Computed values

Calculations on Ti3W5 in Im-3m with PBEsol+DMFT yield an electronic heat capacity coefficient γ of 29.144 mJ/(mol K²).